Sr5SeS4 in C2/m, Sr vacancy, site 2a at 0 0 0 / r²SCAN+rVV10 with HSE06 band edges / ZPL energy for electron capture by the -1 charge state 2.42 eV / relaxation energy for electron capture in charge state -1 0.47 eV / average phonon energy ⟨ħω⟩ for electron trapping at a defect of charge -1 22 meV / lower bound on the Huang–Rhys factor S for electron capture in charge state -1 21.2 / classical electron capture barrier for charge state -1 2.01 eV / vertical emission energy for radiative electron capture by the -1 state 1.94 eV
C7H7ClCuNO2 in P21/c / r²SCAN+rVV10 / average Bader charge of N -1.31 e / average Bader charge of H 0.16 e / average Bader charge of Cu 0.64 e / average Bader charge of C 0.38 e / average Bader charge of O -1.24 e / average Bader charge of Cl -0.65 e
Ti3Fe2Ni in P4/mmm / r2SCAN meta-GGA / real part ε1 of the complex permittivity for 633 nm light 2.7 / ε″(633 nm) 21
brownmillerite Ca2Fe2O5, 600 K / r²SCAN+U / phonon frequency at 50% of cumulative κ_lat (grain size 100 nm) 72 cm^-1 / phonon frequency at 90% of cumulative κ_lat (grain size 100 nm) 393 cm^-1
KTl in Cmce / r2SCAN meta-GGA / a-axis hole effective mass 0.71 mₑ / hole eff. mass (c direction) 0.99 mₑ / m*h,b 1.6 mₑ
SrIn4S7 in Pmmn / r²SCAN+rVV10 / shortest In–S bond length 2.44 Å / shortest Sr–S bond length 3.03 Å
Si2Se in Cmcm, at 2 GPa / rVV10 / density of states within about 0.2 eV of the Fermi energy 0.036 states/eV per atom
USb2O6 in C2/m / r²SCAN + spin-orbit coupling (remark: The undoped crystal's own electrons and holes change the coefficient by 10 μV/K or more up to 10¹⁸ per cm³ at 900 K, and the second set's often at heavier doping and lower temperature too. Those values hang on the gap, and on giving electrons and holes the same relaxation time. r2SCAN usually makes a gap too narrow. HSE06 gives these bands a gap of 2.43 eV) / intrinsic electrical conductivity divided by the relaxation time at 900 K 0.010 ×10¹⁸ per Ω m s